Simulation summary

trigonal AuBr6Cu [P-3] was studied in LDA (remark: doubtful: it includes the strain energy of another functional's geometry), where its relative energy E_rel (reference: R-3 ordering) equals 10.52 meV atom⁻¹.